Computed values

TiTaMoGa (P4mm); r²SCAN; energy above hull 36 meV/atom; cohesive energy 5.62 eV/atom; states at Fermi level 0.36 per eV per atom; unenhanced Sommerfeld coefficient 3.36 mJ/(mol K²); density 10.16 g/cm³; formation energy with spin-orbit coupling -0.343 eV/atom
KAg2MoBr8 (P-1, no. 2); r2SCAN+U+rVV10; energy above hull 68 meV/atom; states at Fermi level 0.43 per eV per atom; unenhanced Sommerfeld coefficient 12.2 mJ/(mol K²); density 4.84 g/cm³